BaAuS6 (P-1)
functional: r²SCAN+rVV10
energy above hull: 97 meV/atom
cohesive energy: 3.65 eV/atom
density: 4.50 g/cm³
formation energy with spin-orbit coupling: -0.589 eV/atom

Hf2V (P4/nmm)
functional: HSEsol
density of states within about 0.4 eV of the Fermi level: 0.799 states/eV per atom

Ba2Sr6PdPt (Fm-3m)
functional: DFT-r2SCAN
log moment slope with log volume: 2.34
hydrostatic bulk modulus: 20.1 GPa

Ru2HfSi (Fm-3m), substitutional Ga on the Si site (Ga_Si)
functional: DFT-HSE06
transition level above valence band (0/-1): 0.00 eV
transition level below conduction band (0/-1): 0.84 eV